Sr2ScGaO5 (Ima2) by r2SCAN => magnetization M 0.00 μ_B/atom